formula; symmetry; case; functional; result
strontium yttrium oxide (Sr₉Y₂O₁₂); P3̄m1, #164; gap: G0W0; the Bethe-Salpeter equation (on r2SCAN's bands); "BSE binding energy of the lowest singlet exciton 0.554 eV; splitting between the lowest singlet and the lowest bright exciton 5 meV; energy spacing from the lowest singlet exciton (S1) to the first nondark one 5 meV; total oscillator strength density of the lowest-lying bright exciton 1.00 per nm³; oscillator strength f of the lowest-energy bright exciton, maximized over light polarization 1.5 per nm³; exciton singlet–triplet splitting 41.0 meV"
wurtzite-stannite CdLi₂GeS₄; -; -; the Bethe-Salpeter equation (on r2SCAN's bands); "BSE binding energy of the lowest singlet exciton 0.214 eV; splitting between the lowest singlet and the lowest bright exciton 0.000 meV; energy spacing from the lowest singlet exciton (S1) to the first nondark one 0.000 meV; total oscillator strength density of the lowest-lying bright exciton 0.66 per nm³; oscillator strength f of the lowest-energy bright exciton, maximized over light polarization 2.0 per nm³"